{"formula": "NaMn₂CrO₆", "sg": "C2/c", "xc": "DFT-PBEsol", "remark": "the magnetic order is undecided", "net magnetic moment per f.u. [Bohr magnetons]": 0.00}